formula  space group  method  result
tetragonal RaAl4  I4/mmm  r²SCAN  Al 3p PDOS per atom integrated over occupied states 2.3; centre of gravity of the occupied Al 3p states with respect to the Fermi energy -2.88 eV
monoclinic Zn2MoO4(TeO3)  P2_1  r2SCAN shifted to the HSE06 gap  index of refraction along b at a wavelength of 589 nm 2.04; refractive index at 589 nm at 39° to the c axis 2.04; index of refraction at 589 nm along a principal axis tilted 49° from a 2.07